compound & symmetry & method & result \\
\hline
SbSeI & Pnma & a calculation of effective masses (r2SCAN on HSE06+D3's structure, without spin-orbit coupling) & mean hole mass 0.94 mₑ; density-of-states mass of the electrons 0.92 mₑ; electron mass in the lightest direction 0.20 mₑ; electron mass in the heaviest direction 0.83 mₑ; electrons' distance to the next band at their edge 0.19 eV; density-of-states mass of the holes 2.98 mₑ \\
Ca$_{2}$RuO$_{4}$ & Cmce & r2SCAN & energy of formation -2.37 eV/atom \\